At the r²SCAN+rVV10 level, Cd2 Mg1 O3 (Imm2, no. 44) shows a heat of formation of -1.74 eV atom⁻¹. At the rev-vdW-DF2 level, Ge1 Te4 Zr1 (Cmc21, no. 36) shows a heat of formation of -0.52 eV atom⁻¹. According to HSE06, HfNbTi2C4 (Pmm2) has a heat of formation of -0.95 eV atom⁻¹. According to r²SCAN, In1 Pt1 Sc1 (Pnma, no. 62) has a heat of formation of -0.99 eV atom⁻¹. At the rVV10+SOC level, Al1 Au2 Pt1 (I4/mcm, no. 140) (remark: doubtful: it includes the strain energy of another functional's geometry) shows a heat of formation of -0.30 eV atom⁻¹. At the r²SCAN level, Ba1 Mg2 Pt1 (R3m, no. 160) shows a heat of formation of -0.53 eV atom⁻¹. At the r²SCAN+U level, Sr2Cu2TeO6Br2 (P21/c) shows a heat of formation of -1.78 eV atom⁻¹. At the r²SCAN+rVV10 level, Al13O9 (Pmc21) shows a heat of formation of -2.19 eV atom⁻¹.